DFT results

* Mo4 Nb1 V5 [P4/mmm, #123]: r2SCAN meta-GGA wavelength of the reflectance dip 420 nm, reflectivity at the dip 55 %
* Ag1 Al3 Ga3 [P-1, #2]: r2SCAN meta-GGA average Ag Bader charge -0.74 e, average Ga Bader charge -0.32 e, average Al Bader charge 0.57 e
* H4 Mg1 Ni1 Yb1 [P2_13, #198]: r2SCAN meta-GGA non-SOC r2SCAN band gap 0.72 eV
* CuIn2SbSe2 [I-4m2]: HSE06 hybrid DFT computed direct band gap 0.253 eV